{"compound": "monoclinic CuNiV₄O₁₂", "space_group": "C2", "system": "(100) surface, top layer 4 O, then 2 V and O, from the bulk band edges", "method": "HSE", "valence band maximum below the vacuum level [eV]": 9.6}
{"compound": "Rb2Sn2O3", "space_group": "I213", "system": "(100) surface", "method": "r²SCAN", "valence band maximum below the vacuum level [eV]": 3.3}
{"compound": "GeTe2", "space_group": "I-42d", "system": "(100) surface, ending in half a plane of Te over Ge, from the bulk band edges", "method": "r2SCAN+rVV10", "valence band maximum below the vacuum level [eV]": 4.7}
{"compound": "monoclinic FeAsSe", "space_group": "P2₁/c", "system": "(100) surface, 10.7 Å thick film", "method": "HISS", "valence band maximum below the vacuum level [eV]": 5.7}